Compound  Symmetry  Theory  Result
Na6MgCl8  Fm-3m  DFT (r2SCAN)  cell volume V (Z = 4) 1387 Å³; volume per atom 23.12 Å³
Hf2ZrTiO8  Amm2, no. 38  SevenNet-l3i5 (machine-learned potential)  cell volume V 267.6 Å³; number of formula units Z 2
V2NiSi2  Immm, no. 71  optPBE-vdW  cell volume V (10 atoms) 128.8 Å³
CdSnSeO6  P312, no. 149  DFT (PBEsol)  cell volume V 109.8 Å³; number of atoms in the cell 9
Y2ScGaN4  C2/m  DFT (PBEsol)  cell volume V 400.7 Å³; number of formula units Z 4
CsMg4P2As  P4/mmm, no. 123  PET-MAD-S 1.6 (machine-learned potential)  cell volume V 207.6 Å³; number of atoms in the cell 8
In2GaAlSb4  Pm  DFT (r2SCAN)  cell volume V 256.9 Å³; number of formula units Z 1; volume per atom 32.12 Å³
Mg2NiPdGe2  Ibam  DFT (r2SCAN)  cell volume V (24 atoms) 399.4 Å³
Ba2HgTeO6  Fm-3m, no. 225  DFT (PBEsol)  cell volume V (40 atoms) 605.6 Å³; volume per atom 15.14 Å³
HfVO4  P2/c, no. 13  DFT (r2SCAN)  cell volume V 123.1 Å³; number of atoms in the cell 12; volume per atom 10.26 Å³
MgGeAl2In2O8  Cm, no. 8  hybrid DFT (HSE06)  cell volume V 318.8 Å³; number of atoms in the cell 28
lithium indium oxide  I4_1/amd, no. 141  r2SCAN+rVV10  cell volume V (Z = 4) 172.6 Å³; volume per atom 10.78 Å³
Ba4N2HI  R-3m, no. 166  PET-MAD-S 1.6 (machine-learned potential)  cell volume V (hexagonal axes, Z = 3) 666.2 Å³; volume per atom 27.76 Å³
CsMoF4  P4/mmm, no. 123  r2SCAN+U  cell volume V (Z = 1) 115.7 Å³
ZnScGaS3Te  P1, no. 1  DFT (r2SCAN)  cell volume V 178.7 Å³; number of atoms in the cell 7; volume per atom 25.53 Å³
Mg2ZnO3  Immm, no. 71  MACE-MPA-0 (machine-learned potential)  cell volume V (12 atoms) 117.7 Å³; volume per atom 9.808 Å³